Calculated properties

| formula | symmetry | method | result |
|---|---|---|---|
| Cu4InGaAl2S8 | Amm2 | PBEsol | unit-cell volume 604.3 Å³; number of formula units Z 2; volume per atom 18.89 Å³ |
| R-Nb2O5 | C2/m | HSE06 | unit-cell volume 194.6 Å³; number of formula units Z 2; volume per atom 13.90 Å³ |
| ZrHfSr<sub>2</sub>O<sub>6</sub> | P4/m | MACE-MPA-0+D3(BJ) (machine-learned potential) | unit-cell volume 139.4 Å³; number of atoms in the cell 10 |
| Na2Mo3Te4 | P-1 | r2SCAN+rVV10 | unit-cell volume (Z = 2) 448.4 Å³ |
| Cd<sub>2</sub>SnGeBi<sub>4</sub> | Ama2 | r²SCAN | unit-cell volume 1178 Å³; number of formula units Z 4 |
| ZrP | R3m | HSE06 | unit-cell volume (hexagonal axes) 220.9 Å³; number of atoms in the cell 12 |
| BiAm | R-3m | r²SCAN | unit-cell volume (hexagonal axes, Z = 3) 205.0 Å³; volume per atom 34.17 Å³ |
| MoWTaAsP<sub>2</sub> | Cm | MACE-MPA-0 (machine-learned potential) | unit-cell volume (Z = 4) 362.0 Å³ |
| spinel GeFe<sub>2</sub>O<sub>4</sub> | - | PBEsol | unit-cell volume (Z = 8) 580.6 Å³; volume per atom 10.37 Å³ |
| C<sub>28</sub>H<sub>30</sub>O<sub>2</sub>S<sub>2</sub> | P-1 | r2SCAN+D3(BJ) | unit-cell volume 573.4 Å³; number of atoms in the cell 62 |
| SnBaLi<sub>2</sub>Te<sub>4</sub> | I-42m | r²SCAN | unit-cell volume 545.4 Å³; number of formula units Z 2 |
| AgCuV2Se4 | I-4 | r2SCAN+rVV10 | unit-cell volume (Z = 2) 369.1 Å³ |
| ZnMgTeSe | R3m | HSE06+D3 | unit-cell volume (hexagonal axes) 318.5 Å³; number of formula units Z 3; volume per atom 26.54 Å³ |
| ordered Ga<sub>0.5</sub>Al<sub>0.5</sub>N | P3m1 | HSE06 | unit-cell volume 43.52 Å³; number of atoms in the cell 4 |
| SrCsSb | P4/nmm | optB88-vdW | unit-cell volume (6 atoms) 281.9 Å³; volume per atom 46.99 Å³ |
| VSiP | P4/nmm | r²SCAN | unit-cell volume (6 atoms) 79.29 Å³ |
| Zr<sub>2</sub>Ba<sub>2</sub>O<sub>5</sub> | P4/mmm | r²SCAN | unit-cell volume (Z = 1) 147.1 Å³ |
| Be<sub>2</sub>GeSiP<sub>4</sub> | I-4 | r²SCAN | unit-cell volume 273.3 Å³; number of formula units Z 2; volume per atom 17.08 Å³ |
| rokühnite (FeCl<sub>2</sub>·2H<sub>2</sub>O) | - | r2SCAN+U+rVV10 | unit-cell volume 217.8 Å³; number of atoms in the cell 18 |
| GaNb<sub>5</sub>Sb<sub>2</sub> | I4/mcm | r²SCAN | unit-cell volume 584.3 Å³; number of atoms in the cell 32 |
| Ta2Pd2GeSi | Pmc21 | r²SCAN | unit-cell volume 184.0 Å³; number of formula units Z 2 |
| antifluorite Mg<sub>2</sub>Ge | Fm-3m | r2SCAN0 | unit-cell volume 254.9 Å³; number of formula units Z 4 |
| IrMo<sub>3</sub> | Pm-3n | PET-OMat-S (machine-learned potential) | unit-cell volume (8 atoms) 123.8 Å³; volume per atom 15.47 Å³ |
| SiGe5O12 | P1 | MACE-MPA-0 (machine-learned potential) | unit-cell volume 257.8 Å³; number of formula units Z 1 |